Computed values

r2SCAN+rVV10 predicts that Ga2InCsCl8 (#147) has an electrons per atom (filled shells, Cs 5p) of 6.0, a band centre from the valence band top (filled shells, Cs 5p) of -6.94 eV, an electrons per atom (filled shells, In 5s) of 2.0, a band centre from the valence band top (filled shells, In 5s) of -1.55 eV, an electrons per atom (filled shells, In 5p) of 0.7 and an electrons per atom (filled shells, Ga 4s) of 0.9.
r2SCAN+rVV10 predicts that C17H15N3OS (#2) has an electrons per atom (filled shells, N 2p) of 3.2, a band centre from the valence band top (filled shells, N 2p) of -5.04 eV, an electrons per atom (filled shells, S 3p) of 3.8 and a band centre from the valence band top (filled shells, S 3p) of -4.01 eV.
r2SCAN gives RhZnCsF6 (#74) an electrons per atom (filled shells, Cs 5p) of 6.0, a band centre from the valence band top (filled shells, Cs 5p) of -6.84 eV, an electrons per atom (filled shells, Zn 3d) of 9.9, a band centre from the valence band top (filled shells, Zn 3d) of -4.06 eV, an electrons per atom (filled shells, Rh 4d) of 7.1 and a band centre from the valence band top (filled shells, Rh 4d) of -1.92 eV.
r2SCAN+rVV10 gives C21H21ClSn (R3) an electrons per atom (filled shells, Cl 3p) of 5.5 and a band centre from the valence band top (filled shells, Cl 3p) of -2.46 eV.